Calculated properties

[vdW-DF3-opt2] δ-yttrium sesquisulfide (P2_1/m): lattice parameter a = 10.147 Å, b-axis lattice constant = 3.997 Å, c = 17.509 Å, lattice parameter β = 98.68 °
[HSE06+D3] strontium iodide (R-3m): lattice parameter a = 4.805 Å, c = 21.41 Å, ρ_calc = 3.973 g/cm3, mean nearest-neighbour distance = 3.293 Å [experiment: SrI2 (Pbca): density = 4.55 g/cm³]